| Crystal | Space group | Case | Theory | Remark | Result | experiment |
|---|---|---|---|---|---|---|
| HfO(SO4) | Pnma | - | r2SCAN meta-GGA | - | incompressibility K 113 GPa | - |
| Mo1 Pt2 Rh4 | #1 | - | r2SCAN meta-GGA | - | Fermi-level DOS projected onto Mo 4d orbitals (per eV per Mo atom) 0.68; Fermi-level DOS projected onto Rh 4d orbitals (per eV per Rh atom) 0.93; Fermi-level DOS projected onto Pt 5d orbitals (per eV per Pt atom) 0.55 | - |
| Cs2O(0001) grown on Ba2NF(0001) | - | - | r²SCAN+rVV10 with HSE06 band edges | - | valence band offset of Cs2O with respect to Ba2NF 0.728 eV; conduction band offset of Cs2O with respect to Ba2NF 1.16 eV | - |
| Al2 N1 | #166 | - | LDA (VWN) | - | near-Fermi-level density of states (DOS, window half-width ≈ 0.2 eV) 0.179 states/eV per atom | - |
| F1 Pr1 Se1 | #129 | - | r2SCAN meta-GGA | - | electron DOS effective mass 0.45 m_e; conduction-band effective DOS at 300 K 7.6e+18 cm^-3; CB1–CB2 separation 1.35 eV; hole effective mass m_p* 0.55 m_e; density of states effective mass of holes 1.6 m_e; N_v at 300 K 5e+19 cm^-3 | - |
| Al4 As3 Ga2 N3 | #25 | - | HSE06 hybrid DFT | - | min. optical phonon freq. at Γ (imag. as negative) 62.61 cm^-1 | - |
| Ag3Cu3P2S8 | P1 | N on S's site, site 1a at 0.4 0.5 0.78 | r²SCAN with HSE06 band edges | - | transition level ε(0/-1) measured from the VBM 0.13 eV; transition level ε(0/-1) measured down from the CBM 2.20 eV | - |
| Co9 Ga1 V2 | #123 | - | r²SCAN + spin-orbit coupling | - | m_orb(V) for M ∥ c -0.014 Bohr magnetons; orbital contribution to the V magnetic moment with spins oriented along the a axis -0.014 Bohr magnetons | - |
| Bi1 Cu3 S4 | #31 | - | r2SCAN meta-GGA | - | cell volume per atom 20.1 Å³/atom | - |
| O3 Sr1 Zr1 | #148 | - | r²SCAN+D3(BJ) | - | formation energy -3.57 eV atom⁻¹ | O3 Sr1 Zr1 (Pnma): formation enthalpy -1767.3 kJ/mol (298 K) |
| Ga1 Ru4 Sc2 Zn1 | #123 | - | HSE06 hybrid DFT | doubtful: it includes the strain energy of another functional's geometry | formation energy -0.38 eV atom⁻¹ | - |
| BaLaBS4 | P21/m | - | r2SCAN meta-GGA | - | clamped-ion dielectric permittivity ε(∞) 5.49; phonon contribution to the static permittivity 15.9; real part of the refractive index 2.34; double refraction 0.106; sub-bandgap reflectance 0.162; clamped-ion polarisability 23.3 Å³ per formula unit | - |
| Ca1 F1 N1 Sr1 | #160 | Co incorporated on the Ca sublattice (Co_{Ca}) | DD-RSH-CAM | - | transition level ε(-1/-2) measured from the VBM 3.69 eV; transition level ε(-1/-2) measured down from the CBM 0.03 eV | - |
| Ba2 O6 Pb1 Yb1 | #2 | - | r2SCAN meta-GGA | - | effective mass of electrons (17° from the normal to the a–c plane) 1.6 m_e; electron effective mass along a direction 28° from [001] 1.6 m_e; electron effective mass m_e* at 17° from a 2.7 m_e | - |
| Co2 Ni2 Pt5 | #12 | - | r2SCAN meta-GGA | - | total DOS at the Fermi energy calculated with SOC 0.84 per eV per atom; spin-orbit-corrected cohesive energy E_coh 5.00 eV atom⁻¹ | - |
| Bi1 In1 S5 Sn2 | #36 | - | r²SCAN shifted to the HSE06 gap + spin-orbit coupling | - | theoretical absorption edge offset above E_g 0.06 eV; photon energy hν at the 10 per micron onset of direct absorption 1.92 eV; α_dir(589 nm) 19 per μm; limiting efficiency of a 0.5-micrometre-thick solar cell based on the direct absorption spectrum 31.2 % | - |
| Ag5 Ba2 Se6 Y1 | #12 | - | r²SCAN+rVV10 | - | cell volume per atom 25.3 Å³/atom | - |
| Cs1 I4 Li1 Sr1 | #11 | - | r²SCAN+rVV10 | - | average Bader volume per Cs atom 41.4 Å3; average Bader volume per Li atom 3.8 Å3; average Bader volume per Sr atom 21.3 Å3; average Bader volume per I atom 55.1 Å3 | - |
| Co1 Ga1 Ir1 Sc1 | #216 | La incorporated on the Sc sublattice (La_{Sc}), 1 in 8 | HSE06 hybrid DFT | - | substitutional energy 3.10 eV | - |
| Ca4 Ni1 O6 | #167 | La incorporated on the Ca sublattice (La_{Ca}), site 18e at 0.37 0 0.25 | r²SCAN with HSE06 band edges | further charges may be stable | number of singly occupied orbitals in the +1 charge state 0.00; number of singly occupied orbitals in the 0 charge state 1 | - |
| CrNi3Rh12 | P4/mmm | - | r2SCAN meta-GGA | - | average QTAIM charge of Cr 1.04 e; average QTAIM charge of Ni 0.27 e; average QTAIM charge of Rh -0.15 e | - |
| Al2 Mn1 Rh3 | #123 | - | r2SCAN meta-GGA | - | minimum Rh–Al interatomic distance 2.55 Å; minimum Mn–Rh interatomic distance 2.65 Å | - |
| Ir3Ni7 | C2/m | - | r2SCAN meta-GGA | - | lattice parameter a 12.96 Å; unit-cell parameter b 3.619 Å; lattice parameter c 5.079 Å | - |
| LaTlS2 | R-3m | - | optB88-vdW | - | bulk modulus B_0 44 GPa | - |
| Ag3 Sc1 | #223 | - | r2SCAN meta-GGA | - | λ_dip (reflectance) 420 nm; reflectance at the dip 41 % | - |
| Ag2 Au6 Pt1 | #12 | - | r2SCAN meta-GGA | - | CIE L* 83; CIE 1976 a* coordinate 2; colour coordinate b* 9; metric chroma C*_ab 10 | - |
| Ga1 Ge1 P1 Sr2 | #11 | - | r²SCAN+rVV10 | - | average Bader volume per Sr atom 21.0 Å3; average Bader volume per Ga atom 23.1 Å3; average Bader volume per Ge atom 41.0 Å3; average Bader volume per P atom 34.3 Å3 | - |
| (110) Cr1 O1 S6 Y4 surface | #31 | outermost layer half a layer of Cr, subsurface 2 S, from the bulk band edges | r2SCAN meta-GGA | - | surface ionization energy 4.41 eV | - |
| GdV0.875Ti0.125O3 | #62 | randomly mixed alloy | r²SCAN+U | - | cell volume per atom 11.6 Å³/atom | - |
| Ag6 Al1 Ca12 | #204 | - | r2SCAN meta-GGA | - | bare conduction-electron plasma energy E_p 2.29 eV; lowest volume plasmon energy E_p 9.65 eV; −ε′/ε″ (633 nm) 0.95; solar-weighted absorptance of an optically thick sample 32 %; VLT (10 nm film) 45 %; avg. Im ε_inter for λ from 800 to 2500 nm 40 | - |
| Br5 Rb2 S1 Ta1 | #107 | - | r²SCAN+rVV10 | - | E_above_hull 0.0 meV atom⁻¹; cohesive energy per atom 3.79 eV atom⁻¹; calculated density 4.64 g cm⁻³; ΔH_f (incl. SOC) -1.515 eV atom⁻¹ | - |
| Cu1 Ga1 La3 Se7 | #173 | - | r²SCAN+rVV10 | - | ρλ product along the least favorable axis 62.4 ×10⁻¹⁶ Ω m² | - |